Calculated properties

crystal, space group, system, method, remark, result, experiment
tetragonal HgBeSe2, "I-42d, tetragonal", -, DFT (r2SCAN), -, highest polar longitudinal frequency 496 cm-1, -
tetragonal Cu15ZnAl4, "P4/mmm, tetragonal", -, DFT (r2SCAN), -, elastic constant (C11) 174 GPa; elastic constant (C12) 135 GPa; elastic constant (C13) 142 GPa; elastic constant (C33) 171 GPa; elastic constant (C44) 99.3 GPa; elastic constant (C66) 92.6 GPa, -
orthorhombic ordered Zr0.5Ti0.5Nb2Cd, "Pmmm, orthorhombic", 2/2 SL, SevenNet-l3i5 (machine-learned potential), -, bulk modulus 145 GPa, -
ferroelectric orthorhombic zirconium dioxide, -, -, PBE0, -, calculated band gap 6.30 eV, ZrO2 (phase not stated): band gap = 5.8 eV
monoclinic ZrNb5C4, "C2/m, monoclinic", -, DFT (r2SCAN), -, elastic constant (C44) 139 GPa; elastic constant (C55) 71.7 GPa; elastic constant (C66) 110 GPa; elastic constant (C15) -26.4 GPa; elastic constant (C25) 3.0 GPa; elastic constant (C35) 18.1 GPa, -
CrB-type HfAl, Cmcm, -, r²SCAN-L, -, density of states within about 0.2 eV of the Fermi level 0.548 states/eV per atom; mean Fermi velocity 4.934 10⁵ m/s, -
Sr9Cu2Zn4O14, C2/m, "N on O's site, site 4i at 0.08 0 0.59", r²SCAN with HSE06 band edges, -, transition level above valence band (0/-1) 2.06 eV; transition level below conduction band (0/-1) 1.57 eV, -
orthorhombic Co2TaTe2, "Pnma, orthorhombic", -, r²SCAN+rVV10, -, states at Fermi level with spin-orbit coupling 0.30 per eV per atom, -
rhombohedral ordered Cd0.6Hg0.4Se, "R3m, rhombohedral", -, evGW0@r²SCAN, -, calculated band gap 0.52 eV, -
rhombohedral ordered BaGa0.5Al0.5, "R3m, rhombohedral", -, r²SCAN+rVV10, -, exfoliation energy 41.8 meV/Å²; exfoliation energy 181 meV/atom; layer states at Fermi level 1.33 per eV per atom; layer work function 2.70 eV; layer thickness between outermost nuclei 4.72 Å, -
Sr3Al2As4, C2/c, "Si on Al's site, in the growth that favours it most", r²SCAN+rVV10 with HSE06 band edges, -, formation energy with Fermi level at valence band top (charge +1) -0.08 eV; formation energy with Fermi level at valence band top (charge -1) 2.83 eV, -
SnS2/PtSSe bilayer, -, -, HSE06 with r²SCAN's spin-orbit shift, -, calculated lower sheet's gap 2.111 eV; calculated upper sheet's gap 2.457 eV, -
c-BN (110) covered by delafossite PtCoO2 (01-12), -, -, r²SCAN+rVV10 with HSE06 band edges, this method failed a lab check: a barrier's change between two metals on one substrate, electron barrier 3.35 eV; hole barrier 2.44 eV, -
CoNiSi, Pnma, -, DFT (r2SCAN), -, site moments (Co) 0.80 μB; site moments (Ni) -0.13 μB; site moments (Si) -0.03 μB, -
Hf2TaCo, P4/mmm, -, DFT (r2SCAN), -, absorption of a small sphere in water (400 to 700 nm) 15 μm²/μm³; absorption of a small sphere in water (700 to 1350 nm) 4.3 μm²/μm³, -
triclinic TaV2S6, "P-1, triclinic", -, r²SCAN+rVV10, -, layer work function 5.75 eV; layer net moment 2.9 μB per formula unit; layer thickness between outermost nuclei 3.00 Å; layer spacing in the crystal 5.96 Å; shortest contact between layers 3.57 Å, -
Sr2Ca4Bi3F2, I4/mmm, -, r²SCAN+rVV10, -, unscreened plasma energy of free electrons 1.78 eV; least unscreened plasma energy over polarisations 0.72 eV; lowest plasmon 8.76 eV; sunlight absorbed by an opaque piece 72 %; daylight through a 10 nm film 58 %; width of hyperbolic range 0.00 eV, -
orthorhombic Ca3Pt3In, "Cmcm, orthorhombic", -, DFT (r2SCAN), -, resistivity times mean free path along worst axis 32.3 ×10⁻¹⁶ Ω m², -
tetragonal Pt5GaP, "P4/mmm, tetragonal", -, DFT (r2SCAN), -, lowest optical phonon at the zone centre (negative if imaginary) 57.62 cm⁻¹, -
tetragonal MgCu2Si2, "I4/mmm, tetragonal", -, DFT (r2SCAN), -, "electrons per atom (filled shells, Cu 3d) 9.7; band centre from the Fermi level (filled shells, Cu 3d) -3.85 eV; electrons per atom (filled shells, Si 3p) 3.6; band centre from the Fermi level (filled shells, Si 3p) -3.72 eV", -
FeRhPd2Pt2, Pmc21, -, DFT (r2SCAN), -, field gradient Vzz (Fe) 1.16 ×10²¹ V/m²; field gradient's asymmetry (Fe) 0.25; field gradient Vzz (Rh) 0.91 ×10²¹ V/m², -
tetragonal Ti2Ni9Sn, "P4/mmm, tetragonal", -, DFT (r2SCAN), -, colour CIELAB (L*) 84; colour CIELAB (a*) 1; colour CIELAB (b*) 1; colour CIELAB (C*) 2, -
tetragonal HfRh4Zn2Ga, "P4/mmm, tetragonal", -, DFT (r2SCAN), -, shear modulus 89.2 GPa; Young's modulus 234 GPa; Poisson ratio 0.31; density 11.6 g/cm³; hydrostatic bulk modulus 203 GPa; universal anisotropy index 0.17, -
tetragonal TiPd12Au3, "P4/mmm, tetragonal", -, DFT (r2SCAN), -, states at the Fermi level per eV per atom of its element (Ti 3d) 0.64; states at the Fermi level per eV per atom of its element (Pd 4d) 1.07; states at the Fermi level per eV per atom of its element (Au 5d) 0.22, -
tetragonal Co4Ni4Ir, "I4/mmm, tetragonal", -, DFT (r2SCAN), -, calculated band gap 0.00 eV, -
tetragonal CeCo2Ge2, "I4/mmm, tetragonal", -, DFT (r2SCAN), -, states at the Fermi level per eV per atom of its element (Ce 5d) 0.56; states at the Fermi level per eV per atom of its element (Ce 4f) 1.26; states at the Fermi level per eV per atom of its element (Co 3d) 0.66; states at the Fermi level per eV per atom of its element (Ge 4s) 0.034; states at the Fermi level per eV per atom of its element (Ge 4p) 0.24, -
hexagonal PtSn (10-10) deposited on orthorhombic SiSe2 (010), -, -, r²SCAN+rVV10, this method failed a lab check: work of separation, work of separation 0.299 J/m², -
tetragonal BaNbNO2, "P4mm, tetragonal", -, PBEsol+DMFT, -, largest lasting moment of a d shell in the paramagnet 0.033 μB; largest instantaneous moment of a d shell 1.462 μB, -
NaVWO6, Cm, -, DFT (r2SCAN), -, energy above hull 14 meV/atom; cohesive energy 5.82 eV/atom; density 5.08 g/cm³; formation energy with spin-orbit coupling -2.397 eV/atom, -
rhombohedral barium magnesium carbonate, "R-3, rhombohedral", oxygen-site vacancy, r²SCAN with HSE06 band edges, -, zero phonon line (electron capture at charge +1) 3.73 eV; relaxation energy (electron capture at charge +1) 2.05 eV; mean phonon energy (electron capture at charge +1) 102 meV; classical barrier to nonradiative capture (electron capture at charge +1) 0.35 eV; emission peak if radiative (electron capture at charge +1) 1.68 eV; emission width at 300 K (electron capture at charge +1) 1.10 eV, -
monoclinic C7H12O2, "P21, monoclinic", -, r²SCAN+rVV10, -, elastic constant (C46) -0.1 GPa, -
SrCaAu4In2, R-3m, -, DFT (r2SCAN), -, "electrons per atom (filled shells, Au 5d) 9.7; band centre from the Fermi level (filled shells, Au 5d) -4.68 eV; electrons per atom (filled shells, In 5s) 1.5; band centre from the Fermi level (filled shells, In 5s) -5.73 eV; electrons per atom (filled shells, In 5p) 2.6; band centre from the Fermi level (filled shells, In 5p) -2.95 eV", -